Calculated properties

1. macedonite (lead titanium oxide), Ru(i), in the growth environment that most promotes this defect: r2SCAN with HSE06 band edges (remark: further charges may be stable) formation energy with Fermi level in mid gap 3.02 eV